Task: estimate the r2SCAN+rVV10 shifted to the HSE06 gap result for C7H11NO8Sr (space group P-1).
Answer: refractive index at 589 nm (at 44° from b) 1.50, refractive index at 589 nm (at 16° from c) 1.82 and refractive index at 589 nm (at 25° from a) 1.83

Q: What does r2SCAN with the coupling to phonons give for TbCu2Al (space group Fm-3m)?
A: The Sommerfeld coefficient γ in r2SCAN is 4.83 mJ/(mol K²).

Q: What does mBEEF give for NbAu3 (space group P4/mmm)?
A: The density of states within about 0.2 eV of the Fermi level is 0.526 states/eV per atom and the mean Fermi velocity is 6.522 10⁵ m/s.

Q: What does r²SCAN give for monoclinic ordered In0.625Al0.375P (space group Cm, no. 8)?
A: The lowest optical phonon at the zone centre (negative if imaginary) is 50.28 cm⁻¹.

Q: What does PBEsol give for a neutral Ru-on-Co antisite (next to 9 Co and 3 Ni) in RuCo2Ni (space group P3m1) (36-atom cell) (remark: doubtful)?
A: The net spin moment of the cell is 25.59 μB.

Q: What does HSEsol give for triclinic AgCu11Cd6Ge5PoTe24 (space group P1, no. 1)?
A: The calculated band gap is 0.58 eV.

Q: What does r2SCAN+rVV10 with HSE06 band edges give for a chalcopyrite CuBS2(101)/orthorhombic GeSe(100) heterostructure?
A: The valence offset (film less substrate) is -0.33 eV and the conduction offset (film less substrate) is 1.07 eV.

Q: What does r2SCAN+U give for monoclinic Co3Mn3Ti2O16 (space group Cm, no. 8)?
A: The electron mass (along b) is 7.1 m_e.

Q: What does r²SCAN give for rhombohedral Ti3PtBe8 (space group R3m, no. 160)?
A: The net magnetic moment is 0.00 μB per atom.

Q: What does r2SCAN+rVV10 and r2SCAN give for cubic CuSc5Te8 (space group F-43m, no. 216) (remark: signs depend on the cell's orientation)?
A: The piezoelectric strain coefficient (d14) is 0.3 pC/N.

Q: What does r²SCAN give for tetragonal NiRhAs (space group P4/nmm, no. 129)?
A: The plasma energy (a) is 3.5 eV and the plasma energy (c) is 2.9 eV.

Q: What does r²SCAN give for triclinic Fe7Ni5P4 (space group P1, no. 1)?
A: The states at the Fermi level is 0.53 per eV per atom.

Task: estimate the r²SCAN result for trigonal Ta3C2 (space group P-3m1, no. 164).
Answer: electrons per atom (filled shells, Ta 5d) 3.8, band centre from the Fermi level (filled shells, Ta 5d) -3.75 eV, electrons per atom (filled shells, C 2p) 3.3 and band centre from the Fermi level (filled shells, C 2p) -5.07 eV

Task: estimate the r²SCAN result for La2Mo2Si2C (space group C2/m).
Answer: elastic constant (C11) 216 GPa, elastic constant (C12) 102 GPa, elastic constant (C13) 57.3 GPa, elastic constant (C22) 167 GPa, elastic constant (C23) 70.6 GPa and elastic constant (C33) 190 GPa

Task: estimate the r²SCAN result for AuCrGeSe3 (space group Cmcm).
Answer: distance to the next valence band of its spin 0.16 eV

Q: What does r2SCAN+rVV10 give for rhombohedral BaSrMgRh (space group R3m, no. 160)?
A: The absorption of a small sphere in water (400 to 700 nm) is 29 μm²/μm³ and the absorption of a small sphere in water (700 to 1350 nm) is 8.2 μm²/μm³.